DFT results

Hf3Al7Si2 (#119) by r2SCAN => unit cell volume 391.7 Å³, number of atoms in the cell 24
LuHf3Pd4 (Cm) by r2SCAN => unit cell volume (16 atoms) 303.3 Å³